Computed values

We ran DFT (r2SCAN) on the (10-17) surface of rhombohedral BiGa(BO3)2 [R-3, No. 148] and found that its surface energy γ is 0.70 J/m2.

We ran DFT (r2SCAN) on the (010) surface of monoclinic SrCrO4 (outermost layer half a plane of O, subsurface O, SrCrO, O, O, SrCrO, O, 2 O and O) and found that its surface energy γ is 0.38 J/m2.

We ran DFT (r2SCAN) on the (411) surface of PtCd4 [Im-3m] and found that its surface energy γ is 0.93 J/m2.